Calculated properties

* Ta4BS5 in C2/m: r²SCAN magnetic moment 0.00 μB per formula unit
* Ba3SbBO3 in P63/mmc: r2SCAN+rVV10 net moment 0.00 μB/formula unit
* BaAuAs in P63/mmc: r2SCAN+rVV10 magnetic moment 0.00 μB/formula unit
* BaLaI5 in P21/m: r2SCAN+rVV10 magnetic moment 0.00 μB per formula unit
* ZrBeSi in P63/mmc: r²SCAN magnetic moment 0.00 μB per formula unit
* Cu3SiO5 in Pmn21: r²SCAN net moment 0.00 μB/formula unit
* Lu6Co19Ru4 in F-43m: r²SCAN total spin moment 34.53 μB/formula unit
* Cu2MnSn in Cmcm: LDA (remark: another spin order may be lower) net magnetic moment 3.67 μB per formula unit
* Sr2SeBr2 in P-3m1: HSE06+D3 total magnetic moment per formula unit 0.00 μB
* CaNb4VO12 in P1: r2SCAN+U magnetic moment per formula unit 0.00 μB
* ZrMnNi4 in F-43m: r²SCAN net magnetisation 5.12 μB per formula unit
* YGe in I41/amd: r²SCAN net moment 0.2 μB/formula unit
* Tl2TeSe4 in C2/m: r2SCAN+rVV10 total spin moment 0.00 μB per formula unit
* In2NbS2 in P63/mmc: vdW-DF-cx magnetic moment per formula unit 0.00 μB
* Dy4MgS7 in Cm: r2SCAN+rVV10 (remark: 4f moments left out) total magnetic moment 0.00 μB per formula unit
* CrGeO4 in P-421m: TPSS (remark: another spin order may be lower) total spin moment 2.00 μB per formula unit
* perovskite YTiO3 in Pnma: RPBE magnetic moment 1.0 μB per formula unit
* CoCu in P-3m1: GGA-PBE (remark: other calculations of this phase find no net moment) net moment 1.59 μB/formula unit
* MnNiZnSn in P4mm: rSCAN (remark: another spin order may be lower) magnetic moment per formula unit 3.67 μB
* Cs2NaCrF6 in R-3m: r2SCAN+U net magnetisation 3.0 μB per formula unit
* FePd3B4 in Pmm2: TM (remark: another spin order may be lower) total magnetic moment 1.48 μB per formula unit
* In17Al6SbO36 in P1: r²SCAN total spin moment 0.00 μB/formula unit
* Na2CuMnF7 in Imma: PBE+U (remark: another spin order may be lower) magnetic moment 3.00 μB/formula unit
* Zr3Fe2Rh in P4/mmm: vdW-DF-cx total magnetic moment 0.97 μB/formula unit